First-principles data

Calculations on cubic Zr<sub>3</sub>Co<sub>6</sub>Ge<sub>2</sub> (zirconium cobalt germanide) in Im-3m, no. 229 with r²SCAN yield an E<sub>hull</sub> of 74 meV atom⁻¹, an atomization energy per atom of 5.22 eV/atom, a N(E<sub>F</sub>) of 0.76 per eV per atom, an unrenormalised electronic heat capacity coefficient of 19.6 mJ/(mol K²) and a mass density of 8.08 g/cm^3.

With r²SCAN, we obtain for orthorhombic intermetallic YTiAu<sub>6</sub> in Pmm2, no. 25 an E<sub>hull</sub> of 30 meV atom⁻¹, an atomization energy per atom of 4.21 eV/atom, a N(E<sub>F</sub>) of 0.40 per eV per atom, an unrenormalised electronic heat capacity coefficient of 7.52 mJ/(mol K²), a mass density of 14.91 g/cm^3 and a formation energy per atom including spin-orbit coupling of -0.558 eV/atom.

With PBEsol+DMFT, we obtain for tetragonal ScTi<sub>2</sub>PtN (scandium titanium platinum nitride) in I4/mcm, no. 140 a Sommerfeld constant of 5.185 mJ/(mol K²).

Calculations on Ca2Pd5In in I4/mmm with r²SCAN yield an E<sub>hull</sub> of 62 meV atom⁻¹, an atomization energy per atom of 4.02 eV/atom, a N(E<sub>F</sub>) of 0.22 per eV per atom, an unrenormalised electronic heat capacity coefficient of 4.24 mJ/(mol K²) and a mass density of 8.49 g/cm^3.